Simulation summary

Task: estimate the DFT-r2SCAN result for InRu₂NiSc₄ in No. 166.
Answer: λ at the reflectance dip 620 nm and reflectivity at the dip wavelength 40 %

Q: What does r2SCAN+U shifted to the HSE06 gap give for NpFe₂Na₂O₆ in No. 8?
A: The zero-frequency electronic refractive index is 2.13, the ε_∞ is 4.53, the n at 589 nm is 2.57, the static electronic birefringence is 0.337, the birefringence at a wavelength of 589 nm is 0.912 and the threshold energy for direct absorption of 1 per micrometer is 2.06 eV.

Q: What does DFT-r2SCAN give for AlLaCa₂O in No. 123?
A: The Fermi-level DOS projected onto Ca 3d orbitals (per eV per Ca atom) is 0.17, the Fermi-level DOS projected onto La 5d orbitals (per eV per La atom) is 0.27, the Fermi-level DOS projected onto La 4f orbitals (per eV per La atom) is 0.022, the Fermi-level DOS projected onto Al 3p orbitals (per eV per Al atom) is 0.095 and the Fermi-level DOS projected onto O 2p orbitals (per eV per O atom) is 0.002.

Task: estimate the PET-MAD-S 1.6 (machine-learned potential) result for Mg5S2Se3 in Imm2.
Answer: heat of formation -1.5 eV/atom

Task: estimate the DFT-r2SCAN result for Pt₂AgSe₄ in No. 10.
Answer: C11 119 GPa, C12 52.8 GPa, C13 54.9 GPa, C22 125 GPa, C23 54.3 GPa and C33 115 GPa

Q: What does DFT-r2SCAN give for Rh2TiIn in Fm-3m?
A: The CIE L* is 73, the CIELAB red-green coordinate a* is 6, the b* value is -10 and the chroma (C*_ab) is 11.

Task: estimate the DD-r2SCANH+SOC result for ordered Ga₀.₇₅Al₀.₂₅Sb in No. 115.
Answer: calculated direct gap E_g,dir 0.800 eV

Task: estimate the r2SCAN+rVV10 result for SmSI-type hafnium nitride chloride.
Answer: F_vib including zero-point energy at 50 K 58 meV/atom, F_vib including zero-point energy at 100 K 56 meV/atom, F_vib including zero-point energy at 200 K 44 meV/atom, F_vib including zero-point energy at 298 K 24 meV/atom, F_vib including zero-point energy at 600 K -76 meV/atom and F_vib including zero-point energy at 1000 K -264 meV/atom

Q: What does DFT-r2SCAN give for Mg on Al's site next to interstitial Cu in α-Al2O3 in R-3c (remark: Mg_Al–Cu_i(+2) can rearrange into a lower defect; Mg_Al–Cu_i can rearrange into a lower defect)?
A: The (+/2+) level relative to the valence band maximum is 0.92 eV.

Task: estimate the r2SCAN+rVV10 result for SnPuBr₅ in No. 11.
Answer: mean atomic volume 32 Å³/atom

Q: What does r2SCAN + SOC give for electrons in ZnInGaTeSe3 in P1?
A: The Seebeck coefficient at 600 K and a carrier concentration of 1e+18 cm⁻³ is -365 μV K⁻¹, the Seebeck coefficient at 600 K and a carrier concentration of 1e+19 cm⁻³ is -185 μV K⁻¹ and the Seebeck coefficient at 600 K and a carrier concentration of 1e+20 cm⁻³ is -86 μV K⁻¹.

Q: What does DFT-r2SCAN give for Ga₂Cu₅La in No. 71?
A: The Ga NQCC (absolute value) is 22.6 MHz and the highest ν_NQR(Ga) is 11.3 MHz.

Task: estimate the DFT-r2SCAN result for Ca2Nb2O7 in Cmc21 (remark: signs depend on the cell's orientation).
Answer: linear electrooptic coefficient r33 (electronic only) -1.47 pm/V, linear electrooptic coefficient r51 (electronic only) -0.95 pm/V, linear electrooptic coefficient r13 (electronic only) -0.90 pm/V, linear electrooptic coefficient r23 (electronic only) -0.25 pm/V and linear electrooptic coefficient r42 (electronic only) -0.24 pm/V

Q: What does DFT-r2SCAN give for VZrCuS₄ in No. 74?
A: The resistivity × MFP, worst axis is 103 ×10⁻¹⁶ Ω m² and the transport spin polarization is 99 %.

Task: estimate the MN15-L result for a neutral vacancy on the niobium sublattice in strontium pyroniobate in No. 12 (supercell size: 33 atoms) (remark: doubtful: the run may have ended in a false, metastable or unconverged electronic or spin state).
Answer: net magnetic moment of the simulation cell (spin only) 1 μ_B and largest single-site spin moment (m_max) 0.732 μ_B

Q: What does DFT-r2SCAN give for Cu₄SrSi₂ in No. 140?
A: The ε′(633 nm) is 2.2 and the imaginary part of the relative permittivity at 633 nm is 10.

Task: estimate the DFT-r2SCAN result for Fe₂Sc₂Si₂C in No. 12.
Answer: C11 298 GPa, C12 94.5 GPa, C13 64.4 GPa, C22 281 GPa, C23 120 GPa and C33 246 GPa

In the lab, NiLa2O4 (phase not stated) shows an ordered moment of 1.68 μB (for Ni, neutron diffraction).
Q: What does DFT-HSE06 give for K2NiF4-type NiLa₂O₄ (remark: not the ground state)?
A: The largest single-site spin moment (m_max) is 1.716 μ_B.

Q: What does DFT-PBEsol give for Ga3Al3P4Sb2 in Pmm2 (remark: doubtful)?
A: The relative permittivity ε_r (electronic contribution, averaged over directions) is 11.29, the isotropic average of the lattice thermal conductivity tensor at 300 K is 18.83 W/(m·K), the mean phonon thermal conductivity κ_ph at 300 K, excluding phonon-isotope scattering is 19.16 W/(m·K) and the mean long-wavelength refractive index is 3.360.

Q: What does HSE06 + SOC give for In₄IrBa in No. 51?
A: The intrinsic S_cc(300 K) is 2 μV K⁻¹, the intrinsic S_cc(600 K) is 6 μV K⁻¹ and the intrinsic S_cc(900 K) is 10 μV K⁻¹.

Task: estimate the DFT-r2SCAN result for Nb3WS6 in P6322.
Answer: average Nb Bader charge 1.50 e, average W Bader charge 1.43 e and average S Bader charge -0.99 e

Task: estimate the r2SCAN+U result for NiF3 in R-3.
Answer: opposite-spin valence band edge below the VBM 0.10 eV and opposite-spin CBM relative to the overall CBM 0.57 eV

Q: What does DFT-r2SCAN give for Nb5Si3 in I4/mcm?
A: The total magnetic moment per atom is 0.0 μB per atom.

Task: estimate the r2SCAN+U result for CrGaCuO₄ in No. 91.
Answer: Cu atomic magnetic moment μ(Cu) -0.63 μ_B and Cr atomic magnetic moment μ(Cr) 2.39 μ_B

Q: What does DFT-r2SCAN give for MgHgS2 in R-3m?
A: The mean atomic volume is 24 Å³/atom.

Task: estimate the DFT-r2SCAN result for PtTbGe₂ in No. 71.
Answer: Fermi-level DOS projected onto Tb 5d orbitals (per eV per Tb atom) 0.39, Fermi-level DOS projected onto Pt 5d orbitals (per eV per Pt atom) 0.15, Fermi-level DOS projected onto Ge 4s orbitals (per eV per Ge atom) 0.029 and Fermi-level DOS projected onto Ge 4p orbitals (per eV per Ge atom) 0.19

Q: What does DFT-r2SCAN give for ZnBa₂O₃ in No. 15?
A: The maximum polar-mode LO frequency ω_LO is 615 cm-1.

Experiment gives unstrained MoGe2 (phase not stated) a band gap of 0 eV (metallic, no gap).
Q: What does DFT-HSE06 give for beta-molybdenum digermanide in No. 139 (-2.4% axial strain in the [100] direction)?
A: The calculated bandgap is 0.0 eV.

Q: What does DFT-r2SCAN give for ordered MgSe₀.₂Te₀.₈ in No. 119 ((001)-plane biaxial strain: -2%)?
A: The mean atomic volume is 32 Å³/atom.

Task: estimate the DFT-PBEsol result for Co₃Sr₂O₃S₂ in No. 55 (remark: not the ground state).
Answer: heat of formation -1.4 eV/atom

Task: estimate the DFT-r2SCAN result for Ag₃F₄ in No. 176.
Answer: average Bader volume per Ag atom 17.7 Å^3 and average Bader volume per F atom 13.3 Å^3

Task: estimate the r2SCAN+DMFT at 600 K with a fixed double counting result for AgPd₅Ni₃ in No. 107 (double counting: fixed, bands: r2scan, kelvin: 600).
Answer: proportion of states on the magnetic ions at the poorer edge of the DMFT band gap, defined as 0 if the gap is absent or set by a broad band 0.00 %